DFT results

Task: estimate the r²SCAN result for Y12Co35AuB24 (Cmmm).
Answer: bulk modulus 204 GPa

Q: What does r²SCAN give for V4GaPN2 (P-6m2)?
A: The bulk modulus is 187 GPa.